First-principles data

With r²SCAN+U, with Eu²⁺ and U = 5 eV, we obtain for EuInBS$_{3}$ [P$\bar{6}$] a lowest-lying empty 4f level position calculated with r2SCAN + Hubbard U of 9.6 eV and an uppermost filled 4f level position calculated with r2SCAN + Hubbard U of -0.8 eV.